Computed values

compound  space group  functional  remark  result
amorphous Sb31Ge5Te41S23  -  r²SCAN with HSE06's shift  a learned potential made the glass; this method failed a lab check: Tauc gap, between like materials  calculated Tauc gap 0.871 eV
Rb3PbF6  P21/c  DFT-r2SCAN  -  Vzz(Pb) 3.39 ×10²¹ V/m²; η of the EFG at Pb 0.34